formula  symmetry  functional  result
Sc2Si  P-3m1  r2SCAN+D3(BJ)  cell volume (3 atoms) 73.30 Å³
Pb8Bi9Te9  C2/m  r2SCAN+rVV10  cell volume (52 atoms) 1788 Å³; volume per atom 34.38 Å³